compound  space group  method  result
NiZn₄  #87  DFT (r2SCAN)  unscreened plasma energy of free electrons 6.47 eV; least unscreened plasma energy over polarisations 6.34 eV; lowest plasmon 13.16 eV; plasmonic quality −ε1/ε2 at 633 nm 0.28; sunlight absorbed by an opaque piece 31 %; daylight through a 10 nm film 16 %
BaSn₄Bi  #71  DFT (r2SCAN)  unscreened plasma energy of free electrons 6.07 eV; least unscreened plasma energy over polarisations 3.74 eV; lowest plasmon 11.46 eV; plasmonic quality −ε1/ε2 at 633 nm 0.73; sunlight absorbed by an opaque piece 28 %; daylight through a 10 nm film 23 %
ScTi₂Ni₂  #127  DFT (r2SCAN)  unscreened plasma energy of free electrons 2.44 eV; lowest plasmon 14.69 eV; plasmonic quality −ε1/ε2 at 633 nm 0.02; sunlight absorbed by an opaque piece 41 %; daylight through a 10 nm film 25 %; width of hyperbolic range 0.00 eV
Hf₂In₅  #127  DFT (r2SCAN)  unscreened plasma energy of free electrons 3.40 eV; least unscreened plasma energy over polarisations 2.25 eV; lowest plasmon 13.33 eV; sunlight absorbed by an opaque piece 41 %; daylight through a 10 nm film 20 %; width of hyperbolic range 0.00 eV
CaZn₅Ga₂  #71  DFT (r2SCAN)  unscreened plasma energy of free electrons 5.83 eV; least unscreened plasma energy over polarisations 5.34 eV; lowest plasmon 12.41 eV; plasmonic quality −ε1/ε2 at 633 nm 0.15; sunlight absorbed by an opaque piece 36 %; daylight through a 10 nm film 18 %
BaLa₅In₆  #10  DFT (r2SCAN)  unscreened plasma energy of free electrons 2.53 eV; least unscreened plasma energy over polarisations 2.19 eV; lowest plasmon 11.24 eV; plasmonic quality −ε1/ε2 at 633 nm 0.16; sunlight absorbed by an opaque piece 41 %; daylight through a 10 nm film 23 %
HfNb₂Pd₉  #139  DFT (r2SCAN)  unscreened plasma energy of free electrons 4.07 eV; least unscreened plasma energy over polarisations 2.75 eV; lowest plasmon 9.70 eV; sunlight absorbed by an opaque piece 45 %; daylight through a 10 nm film 15 %; width of hyperbolic range 0.00 eV
ordered SrAu₃In₀.₅Ga₀.₅  #12  DFT (r2SCAN)  unscreened plasma energy of free electrons 4.17 eV; least unscreened plasma energy over polarisations 2.89 eV; plasmonic quality −ε1/ε2 at 633 nm 0.78; sunlight absorbed by an opaque piece 30 %; daylight through a 10 nm film 31 %; width of hyperbolic range 0.00 eV